| crystal | space group | functional | result |
|---|---|---|---|
| F-43m CuBr(110) on I-4 BAsO4(100) | - | r²SCAN+rVV10 | work of interfacial separation 0.06 J m⁻²; smallest cross-interface atomic separation 1.96 angstrom; interface dipole potential step ΔV 0.11 eV |
| CaHgUBr$_{6}$ | P$\bar{3}$1c, #163 | r²SCAN+rVV10 shifted to the HSE06 gap | n$_{o}$(589 nm) 1.93; refractive index n$_{c}$ at 589 nm 1.92 |